According to r²SCAN+rVV10, MgSi₂P₂Cl₂ in R3m, #160 has a volume of the conventional unit cell (hexagonal axes, 21 atoms) of 448.8 Å³.